{"compound": "(0 1 0)-oriented RaBePO₄F surface", "space_group": "Cc, No. 9", "method": "band alignment in G0W0 (on r2SCAN's bands)", "G0W0 ionization potential of the most stable surface [eV]": 9.50, "surface one-shot GW electron affinity at the most stable facet [eV]": 0.24}
{"compound": "(0001)-oriented AlGeSe surface", "space_group": "R3̄m, No. 166", "method": "band alignment in G0W0 (on r2SCAN's bands)", "G0W0 ionization potential of the most stable surface [eV]": 5.18}